Computed values

Formula	Space group	Method	Unit cell volume [Å³]	Number of atoms in the cell
AlGeMn4	#26	DFT (r2SCAN)	169.9	12
krypton dichloride	#72	r2SCAN+D3	439.9	12